DFT results

compound & space group & functional & result \\
\hline
InNbO2F & P4mm, tetragonal & r2SCAN & volume of the conventional unit cell (10 atoms) 142.1 Å³ \\
K2Ge2Br4ICl & Pm & SevenNet-l3i5+D3(BJ) (machine-learned potential) & volume of the unit cell (10 atoms) 337.8 Å³ \\
CsHgScTeSe2 & Cmcm, orthorhombic & HSEsol & volume of the conventional unit cell 755.3 Å³; number of atoms in the cell 24 \\
NiBe3 & Fm-3m, cubic & r2SCAN & volume of the unit cell (Z = 4) 133.6 Å³; volume per atom 8.350 Å³ \\